## PdCoO2/4H-SiC(000-1) metal-semiconductor junction
DFT-r2SCAN results
interface energy E_int: -4.16 J m⁻²

## Zr3Ir/AlGaN2(0001) metal-semiconductor junction
DFT-r2SCAN results
interface energy E_int: -1.11 J m⁻²

## Sc2Pt on Si(110)
DFT-r2SCAN results
interface energy E_int: 0.10 J m⁻²

## YIn/BAs(001) metal-semiconductor junction
DFT-r2SCAN results
interface energy E_int: -0.76 J m⁻²

## Ti3SiC2/AlSb(001) metal-semiconductor junction
DFT-r2SCAN results
interface energy E_int: -0.34 J m⁻²

## CaSi/Si(100) metal-semiconductor junction, with Zn segregation
DFT-r2SCAN results
interface energy E_int: 0.53 J m⁻²

## Bi on InGaP2(110)
DFT-r2SCAN results
interface energy E_int: 0.56 J m⁻²

## Ca/InAs(110) metal-semiconductor junction
DFT-r2SCAN results
interface energy E_int: -3.35 J m⁻²

## ZrPt3/AlP(110) metal-semiconductor junction
DFT-r2SCAN results
interface energy E_int: 0.51 J m⁻²

## CoGa/GaAs(100) metal-semiconductor junction
DFT-r2SCAN results
interface energy E_int: 1.07 J m⁻²

## ScRh on Ge(001)
DFT-r2SCAN results
interface energy E_int: 0.68 J m⁻²

## Ti2Pd3/4H-SiC(000-1) metal-semiconductor junction
DFT-r2SCAN results
interface energy E_int: 1.51 J m⁻²

## ZrRu/BeTe(110) metal-semiconductor junction
DFT-r2SCAN results
interface energy E_int: 0.76 J m⁻²

## VIr/diamond(100) metal-semiconductor junction
DFT-r2SCAN results
interface energy E_int: 4.12 J m⁻²

## Y3Si5 on Si(001), with segregated In
DFT-r2SCAN results
interface energy E_int: 1.10 J m⁻²

## Sr/diamond(110) metal-semiconductor junction
DFT-r2SCAN results
interface energy E_int: 3.68 J m⁻²

## LaRh3/AlP(001) metal-semiconductor junction
DFT-r2SCAN results
interface energy E_int: -0.51 J m⁻²

## Mo5Si3/Si(111) metal-semiconductor junction
DFT-r2SCAN results
interface energy E_int: 1.43 J m⁻²

## Be on BeTe(001)
DFT-r2SCAN results
interface energy E_int: 1.71 J m⁻²

## Ni3B/O-terminated diamond(100) metal-semiconductor junction
DFT-r2SCAN results
interface energy E_int: -0.05 J m⁻²

## TaRu on β-Ga2O3(-201)
DFT-r2SCAN results
interface energy E_int: -0.51 J m⁻²

## CrP2/α-Ga2O3(0001) metal-semiconductor junction
DFT-r2SCAN results
interface energy E_int: 1.67 J m⁻²

## TaSi2/InGaAs2(001) metal-semiconductor junction
DFT-r2SCAN results
interface energy E_int: 1.44 J m⁻²

## Sr5Si3/Si(100) metal-semiconductor junction, with Ge segregation
DFT-r2SCAN results
interface energy E_int: 0.11 J m⁻²